Calculated properties

PdNi3Ti3 [P6_3/m, No. 176] by r²SCAN → real permittivity ε′ at 633 nm 8.9, Im(ε) at 633 nm 28
Ca3CuAl3Si2 [P-62m] by r²SCAN → real permittivity ε′ at 633 nm -0.25, Im(ε) at 633 nm 30
Ga3Pd12W [P4/mmm, No. 123] by r²SCAN → real permittivity ε′ at 633 nm -6.0, Im(ε) at 633 nm 35
Ga2Zn6Ca [P4/mmm, No. 123] by r²SCAN → real permittivity ε′ at 633 nm -8.9, Im(ε) at 633 nm 31